compound & space group & system & method & mean radial displacement of the defect's first coordination shell (positive outward) [Å] & maximum change in position of a host atom [Å] \\
\hline
Cu2Ge & P4/nmm & neutral Cu-on-Ge antisite, 24-atom cell & r²SCAN & -0.025 & 0.080 \\